Simulation summary

crystal, space group, case, method, remark, result, experimental value
Ti2PdIn, P4/mmm, -, r²SCAN, -, states at the Fermi level 0.49 per eV per atom, -
TaP2, C2/m, -, r²SCAN, -, shear modulus 122 GPa; Young's modulus 297 GPa; Poisson ratio 0.21; density 8.44 g/cm³; hydrostatic bulk modulus 170 GPa; universal anisotropy index 0.27, density = 8.41 g/cm³ (NbAs2 type)
ScCo2Ga, P4/mmm, -, r²SCAN, -, field gradient Vzz (Sc) 0.82 ×10²¹ V/m²; field gradient's asymmetry (Sc) 0.00; quadrupole coupling size (Sc) 4.35 MHz; highest NQR line (Sc) 0.932 MHz; field gradient Vzz (Co) 2.16 ×10²¹ V/m²; field gradient's asymmetry (Co) 0.37, -
Sr2Rh3PtGe4, P-4m2, -, r²SCAN, -, mean Bader charge (Sr) 1.40 e; mean Bader charge (Rh) -0.76 e; mean Bader charge (Pt) -0.93 e; mean Bader charge (Ge) 0.11 e, -
LaRh2Bi2, P4/nmm, -, r²SCAN, -, net spin moment (with spin-orbit coupling) 0.45 μB per formula unit, -
Ta2O5, Cm, -, r²SCAN, signs depend on the cell's orientation, ions' part of the Pockels coefficient (r33) -1.37 pm/V; ions' part of the Pockels coefficient (r11) -1.45 pm/V; ions' part of the Pockels coefficient (r51) -1.22 pm/V; ions' part of the Pockels coefficient (r62) 1.18 pm/V; ions' part of the Pockels coefficient (r13) -0.77 pm/V; ions' part of the Pockels coefficient (r21) -0.91 pm/V, -
Ta6PtGa, Pm-3, -, r²SCAN, -, plasma frequency 3.51 eV; rms Fermi velocity 2.69 ×10⁵ m/s; resistivity times mean free path 12.9 ×10⁻¹⁶ Ω m², -
Pt2Bi, C2/m, -, r²SCAN, -, mean Bader charge (Pt) -0.37 e; mean Bader charge (Bi) 0.74 e, -
monoclinic La2SiO5(010) on a cubic HfN(100) substrate, -, -, r²SCAN+rVV10, this method missed its lab check, static permittivity of the film's bulk crystal along the normal 14.5; electronic permittivity of the film's bulk crystal along the normal 3.65, -
Fr2KZrOF5, I4mm, -, r²SCAN shifted to the HSE06 gap, -, onset of direct absorption at 1 per μm 6.44 eV; calculated onset above band gap 0.23 eV; onset of direct absorption at 10 per μm 7.32 eV; direct absorption at 589 nm 0.00 per μm; efficiency of an ideal solar cell 0.5 μm thick by direct absorption 0.0 %, -
Sr6P3N, R-3, -, r²SCAN+SOC, "The undoped crystal's own electrons and holes change the coefficient by 10 μV/K or more up to 10¹⁸ per cm³ at 900 K, and the second set's often at heavier doping and lower temperature too. Those values hang on the gap, and on giving electrons and holes the same relaxation time. r2SCAN usually makes a gap too narrow; The holes are so heavy that they may hop rather than move in bands, which the calculation assumes", undoped conductivity over relaxation time (900 K) 0.0091 ×10¹⁸ per Ω m s, -
Mg2Zn3SeS4, I-4m2, "Li_Mg center, at the chemical potential limit most favorable to the defect", r²SCAN with HSE06 band edges, further charges may be stable, formation energy with Fermi level at valence band top (charge +1) 1.59 eV; formation energy with Fermi level at valence band top (charge 0) 0.77 eV; formation energy with Fermi level at valence band top (charge -1) 1.79 eV, -